| Crystal | Symmetry | System | Theory | Result |
|---|---|---|---|---|
| MgInSn4 | P21/c | - | r2SCAN | atomic volume 26.5 Å³ per atom |
| orthorhombic Ni$_{3}$Co$_{3}$Ga$_{2}$ | Pmmm | +2.4% biaxial strain in the (001) plane | TASK | total magnetic moment per atom 0.73 μB per atom |
| monoclinic Y$_{2}$Ir$_{2}$In | C2/c | - | r2SCAN | principal EFG component V$_{zz}$ at the Y site 6.43 ×10²¹ V/m²; EFG asymmetry parameter η at the Y site 0.78; principal EFG component V$_{zz}$ at the In site -15.1 ×10²¹ V/m²; EFG asymmetry parameter η at the In site 0.04; absolute value of eQV_zz/h at the indium nucleus 282 MHz; highest NQR transition frequency for In 47.0 MHz |
| MgCd4O5 | I-4 | - | HSE06 with spin–orbit coupling | intrinsic Seebeck coefficient at 900 K -735 uV/K |